Calculated properties

| compound | space group | theory | result |
|---|---|---|---|
| SnLa2CaC | P4/mmm, No. 123 | hybrid DFT (HSE06) | theoretical band gap including spin-orbit coupling 0.00 eV |
| Pb2OICl | Cmme, No. 67 | hybrid DFT (HSE06) | theoretical smallest direct gap 3.21 eV; theoretical band gap including spin-orbit coupling 2.36 eV; theoretical smallest same-k valence-to-conduction gap with SOC 2.82 eV |